Calculations on Sc3Sb2Se (space group Immm) with a learned potential, harmonic, on a structure that the potential relaxed and DFT didn't yield a lowest zone-center optical phonon frequency (MLIP, imaginary shown as negative) of 60 1/cm, a maximum phonon frequency at Γ from a machine-learned interatomic potential (no NAC) of 253 1/cm, a phonon ω_min over cell-doubling q (ML potential, < 0 if imaginary) of 47 1/cm, a largest imaginary phonon frequency from a machine-learning potential (given as negative, 0 if none) of 0 1/cm, a phonon ω_max (MLIP) of 253 1/cm and a mean phonon frequency ⟨ω⟩ (MLIP) of 157 1/cm.

Calculations on Ti3Al (space group P63/mmc) with PET-OMat, harmonic, on a structure that the potential relaxed and DFT didn't yield a lowest zone-center optical phonon frequency (MLIP, imaginary shown as negative) of 107 1/cm, a maximum phonon frequency at Γ from a machine-learned interatomic potential (no NAC) of 335 1/cm, a phonon ω_min over cell-doubling q (ML potential, < 0 if imaginary) of 39 1/cm, a largest imaginary phonon frequency from a machine-learning potential (given as negative, 0 if none) of 0 1/cm, a phonon ω_max (MLIP) of 335 1/cm and a mean phonon frequency ⟨ω⟩ (MLIP) of 209 1/cm.